DFT results

phosphorus(III) fluoride (Ama2) (at 4 GPa) was studied in r²SCAN+D3(BJ) (remark: doubtful), where its orientationally averaged effective hole mass (harmonic average) equals 5.458 m₀.

P-62m palladium silicide (11-21) on Cmc21 disilicon dinitride oxide (100) was studied in r²SCAN+rVV10, where its closest atomic contact across the interface equals 1.69 angstrom.

Within mBJ, SiGe (Pnnm) is found to have a theoretical lowest direct band-gap energy E_dir of 1.317 eV.

Within r²SCAN, gamma-TiCu (P4/nmm) (at 600 K) (remark: metallic, and in good metals electrons carry most of the heat; by r2SCAN, their part is 39 W/(m K) at 300 K; the lattice part leaves out scattering by electrons, so may be too high) is found to have an a-axis lattice thermal conductivity of 5.3 W/m-K, a κL along b of 5.3 W/m-K and a LTC along the c-axis of 5.0 W/m-K.